## NiPb4 [P3121]
PBEsol results
theoretical energy gap: 0.00 eV

## titanium tin fluoride (TiSnF6) [C2/c]
r²SCAN results
E_above_hull: 7 meV/atom
cohesive energy per atom: 4.85 eV atom⁻¹
ρ_calc: 3.96 g/cc
energy of formation including the spin-orbit interaction: -3.198 eV atom⁻¹

## rubidium manganese oxide (Rb2Mn3O4) [C2/c], (20-1)-oriented surface, outermost layer O, subsurface MnO
r2SCAN+U results
E − E_VBM of occupied surface states: 0.14 eV
depth of empty surface states below the conduction band minimum: 0.24 eV
directionally averaged tensile surface stress: 0.5 N/m

## sodium aluminum telluride (NaAlTe2) [R-3m]
PBEsol results
min. optical phonon freq. at Γ (imag. as negative): 74.90 cm⁻¹

## La3AgZn8 intermetallic [R3m]
r²SCAN results
Im ε_inter at ħω = 3 eV: 11
Im ε_inter at ħω = 5 eV: 6.4

## PbNbNO2 [I4cm]
HISS results
theoretical energy gap: 2.54 eV

## Sr3BN3 [P4/mmm], temperature: 600 K
r²SCAN results
a-axis phonon thermal conductivity κ_ph: 2.5 W m-1 K-1
lattice thermal conductivity along the b axis: 2.5 W m-1 K-1
κ_ph ∥ c: 1.7 W m-1 K-1

## scandium palladium gallium silicide (Sc2Pd4GaSi) [Amm2]
r²SCAN results
spectral width of the hyperbolic regime: 0.00 eV
mean imaginary part of the interband dielectric function from 800 to 2500 nm: 31

## Ca2SnSbO6 [P21/m]
HSE06 results
theoretical energy gap: 0.00 eV

## zinc beryllium sulfide (Zn4BeS5) [I-4m2], temperature: 600 K
r²SCAN results
percentage ratio of third-order to harmonic forces under classical thermal sampling: 27
4ph percentage of the scattering rate of heat-carrying modes: 21
tunnelling contribution as a percentage of thermal conductivity: 3

## lithium platinum germanide (Li3PtGe2) [P-3m1]
r²SCAN results
volume: 14.0 Å3/atom

## ZnTe [F-43m], N on Te's site next to P on Te's site
HSE06 results
remark: the host may rearrange around N_Te–P_Te(+2)
(2+/2−) defect level above the top of the valence band: 0.36 eV
(2+/2−) defect level below the bottom of the conduction band: 1.87 eV

## magnesium platinum indium germanide (Mg3PtIn3Ge2) [P-62m]
r²SCAN results
d_NN(In–Ge): 2.72 Å
d_NN(Pt–In): 2.77 Å
d_NN(Mg–Pt): 2.79 Å

## Ca8Fe5Al3O20 [P1]
r2SCAN+U results
shear modulus G: 71.7 GPa
Young's modulus E: 184 GPa
Poisson's ratio: 0.29
ρ_calc: 3.89 g/cc
K: 143 GPa
universal anisotropy: 0.34

## ordered AgGe0.5Si0.5Te2 [Fmm2], uniaxially strained by -2% along [001]
HSE06 results
theoretical energy gap: 0.52 eV

## LaPdAg intermetallic [Pnma]
r²SCAN results
density of electronic states at ε_F: 0.48 per eV per atom